Calculated properties

With r2SCAN with HSE06 band edges, we obtain for a Ho/CdZnTe2 (110) stack (remark: this method failed a lab check: a barrier's change between two contacts on one III–V crystal; this method failed a lab check: a barrier's change between two nitrides or other such compounds on Si or Ge; 4f levels left out) a Schottky barrier to the conduction band of 0.0128 eV and a Schottky barrier to the valence band of 1.46 eV.